Crystal  Symmetry  Method  Rashba parameter at the valence band maximum (HSE06) [eV Å]  HSE06-calculated overall uniaxial share of spin polarisation at the conduction band edge [%]  Eg^dir − Eg (HSE06+SOC) [eV]  Overall proportion of VBM spin polarization along one axis from HSE06 [%]  ΔE_valley (VBM, HSE06) [meV]
Bi1 In1 Se2 Te1  P3m1  HSE06 with spin-orbit coupling  1.82  49  0.11  50  0.000